r²SCAN gives the (100) face of dicobalt nitride (Co2N) (space group Pnnm) (terminated by half a plane of N over Co) a surface formation energy of 1.55 J m⁻².

r²SCAN gives the (111) surface of ZnAl3 (space group Pm-3m) a surface formation energy of 0.83 J m⁻².

r2SCAN+rVV10 gives the (10-10) surface of Hf2GaC (space group P63/mmc) a surface formation energy of 2.21 J m⁻².

r2SCAN+rVV10 gives the (101) face of BaSiTe3 (space group P-1) (remark: perhaps lowered by a distortion) a surface formation energy of 0.26 J m⁻².

r²SCAN gives the (11-20) surface of Fe2Ge3 (space group R-3c) a surface formation energy of 0.99 J m⁻².

r²SCAN gives the (101) face of Ga2HgPo4 (space group I-42m) (11.0 Å thin film) a surface formation energy of 0.33 J m⁻².

r2SCAN+rVV10 predicts that the (210) face of ordered CdTe0.2S0.8 (space group I-4) has a surface formation energy of 0.52 J m⁻².

r²SCAN gives the (103) face of Cu3Y2Ca (space group P4/mmm) (terminated by Cu over CaY2Cu) a surface formation energy of 1.02 J m⁻².

r2SCAN+U predicts that the (110) face of FeMgCaNaSi4O12 (space group C2) has a surface formation energy of 0.99 J m⁻².

r²SCAN predicts that the (100) surface of AcSiS3 (space group P21/c) has a surface formation energy of 0.45 J m⁻².

r²SCAN predicts that the (010) face of CdCu2GeO4 (space group Pmn2_1) has a surface formation energy of 0.32 J m⁻².

r2SCAN+rVV10 predicts that the (02-27) surface of Y3Zr2N4 (space group P-3m1) has a surface formation energy of 1.46 J m⁻².